DFT results

Task: estimate the DFT (r2SCAN) result for Ru$_{10}$Mo$_{3}$Sc$_{3}$B$_{4}$ (space group Amm2).
Answer: energy above the ground-state hull 0.0 meV atom⁻¹, cohesion energy 6.32 eV per atom, density of states at the Fermi level 0.30 per eV per atom, bare linear specific-heat coefficient γ$_{b}$ 14.2 mJ/(mol K²) and calculated density 9.30 g/cm³

Q: What does PBEsol+DMFT give for ZnNi$_{2}$Sc$_{2}$ (space group Immm) (at 4 GPa)?
A: The γ is 7.765 mJ/(mol K²).

Task: estimate the a learned potential, harmonic, at constant volume, without any electrons' part, on a structure that the potential relaxed and DFT didn't result for rhodium monoboride (RhB) (space group F$\bar{4}$3m).
Answer: harmonic phonon heat capacity at 298 K calculated with a machine-learned potential 37.4 J/(mol K)

Task: estimate the DFT (r2SCAN) result for Rh$_{4}$Ni$_{3}$V$_{2}$ (space group C2/m).
Answer: energy above the ground-state hull 59 meV atom⁻¹, cohesion energy 5.27 eV per atom, density of states at the Fermi level 1.00 per eV per atom, bare linear specific-heat coefficient γ$_{b}$ 21.24 mJ/(mol K²) and calculated density 10.16 g/cm³